At the DFT (PBE) level, the (11-20) surface of RuMo (R-3m) (5.5 Å film) shows a N(E) within ~0.2 eV of EF of 1.334 states/eV per atom. At the r2SCAN meta-GGA level, tetragonal TaHfC2 (P4/mmm) (superlattice period 1 + 1) shows a bulk resistivity at room temperature of 18.1 μΩ cm. At the PBE+D3(BJ) level, a sheet of PbZnSeTe (R3m) (2 layers) shows a cleavage energy of 0.34 J/m2. According to DFT (PBE), Ti8N (P-3m1) has a heat of formation of -0.42 eV per atom.